First-principles data

Compound & Symmetry & Case & Method & Np isomer shift relative to NpAl$_2$ [mm/s] \\
\hline
NpOs2Si2 & I4/mmm & 237Np Mössbauer spectrum & r2SCAN meta-GGA & 8 \\
sodium lanthanum neptunium oxide NaLa$_2$NpO$_6$ & P2$_1$/c & Np-237 Mossbauer data & r2SCAN meta-GGA & -38 \\